Computed values

Within DFT-r2SCAN, NiCu3Zn4 (P4/mmm) is found to have a hull distance of 9 meV per atom, a cohesive energy Ec of 2.91 eV/atom, an electronic density of states at the Fermi level N(EF) of 0.30 per eV per atom, a bare Sommerfeld coefficient of 5.60 mJ/(mol K²) and a theoretical density of 8.66 g/cm3.